First-principles data

Zr6AlO in R-3, rhombohedral, (02-21) facet by r2SCAN => surface energy σ 1.80 J/m2
Ca2Zn2Ga in C2/m, monoclinic by r2SCAN => ΔEf -0.39 eV/atom